Simulation summary

ThAl3 (P63/mmc); r2SCAN+SOC; unit cell volume (Z = 2): 169.3 Å³
Pb3Cd2Se2Te3 (#71); GGA-PBEsol; unit cell volume: 580.9 Å³; number of formula units Z: 2
Hg6SeSTe4 (#8); HSE; unit cell volume: 785.6 Å³; number of formula units Z: 2
Cs3KLi2P2 (Pm); GGA-PBEsol; unit cell volume: 258.2 Å³; number of formula units Z: 1
Al4PSbAs2 (#8); PET-MAD-S 1.6 (machine-learned potential); unit cell volume: 381.3 Å³; number of formula units Z: 2
NiSb2 (#58); r²SCAN; unit cell volume: 126.8 Å³; number of formula units Z: 2
Nb6FeAl (#200); r²SCAN; unit cell volume: 135.8 Å³; number of formula units Z: 1
CoPdSi (P4/nmm); r²SCAN; unit cell volume: 75.18 Å³; number of atoms in the cell: 6; volume per atom: 12.53 Å³
AgSnBr3 (#161); r2SCAN+rVV10; unit cell volume (hexagonal axes, 30 atoms): 932.4 Å³
CdTi2Mo (P4/mmm); vdW-DF3-opt2; unit cell volume: 67.92 Å³; number of atoms in the cell: 4
Zr2MnIr2NiAl2 (#115); HSE; unit cell volume (8 atoms): 119.4 Å³
RbLiMoO4 (#173); AM05; unit cell volume: 262.0 Å³; number of atoms in the cell: 14
LiBi4Nb3O14 (#15); r2SCAN+rVV10; unit cell volume: 1185 Å³; number of atoms in the cell: 88
LiGaSi2As4 (#121); HSE; unit cell volume (Z = 2): 343.2 Å³
rock-salt BaTe; GGA-PBE; unit cell volume (Z = 4): 353.9 Å³
CrTiSi2C4 (P3m1); HSE; unit cell volume (Z = 1): 89.47 Å³
CsRb2SbI6 (#146); r2SCAN+rVV10; unit cell volume (hexagonal axes): 1537 Å³; number of formula units Z: 3
Sc5Tl2B8 (#166); r2SCAN+rVV10; unit cell volume (hexagonal axes): 566.5 Å³; number of formula units Z: 3
Co3NiSiGe (#31); r²SCAN (remark: doubtful); unit cell volume (12 atoms): 131.9 Å³
LaIrSbO (#129); r²SCAN; unit cell volume: 160.8 Å³; number of formula units Z: 2; volume per atom: 20.10 Å³
ordered CdS0.5Se0.5 (#129); GGA-PBEsol; unit cell volume: 168.0 Å³; number of atoms in the cell: 8
Fe2IrPd3Ni2 (#47); MACE-MPA-0 (machine-learned potential); unit cell volume: 108.3 Å³; number of formula units Z: 1
In2TeSe (P-6m2); HSE06+D3; unit cell volume: 265.0 Å³; number of atoms in the cell: 8
LiV2SiO6 (#5); r2SCAN+U; unit cell volume: 408.4 Å³; number of atoms in the cell: 40
Ag5Zn4 (#139); r²SCAN; unit cell volume: 284.0 Å³; number of atoms in the cell: 18
GeSi7C8 (#216); vdW-DF2; unit cell volume: 709.5 Å³; number of formula units Z: 4
CuS (C2/m); MACE-MPA-0 (machine-learned potential); unit cell volume: 130.2 Å³; number of formula units Z: 4; volume per atom: 16.27 Å³
ThNi7 (P-3m1); r²SCAN; unit cell volume (Z = 7): 724.1 Å³
BaSr2SnO (#123); LDA; unit cell volume (5 atoms): 136.1 Å³
Ti4Fe3Cd2 (I4/mmm); r²SCAN; unit cell volume (Z = 2): 278.6 Å³
CaLaPt4 (#216); MS-B86bl; unit cell volume: 457.2 Å³; number of atoms in the cell: 24
Y2MnRu2 (#71); r2SCAN+rVV10; unit cell volume (10 atoms): 199.4 Å³; volume per atom: 19.94 Å³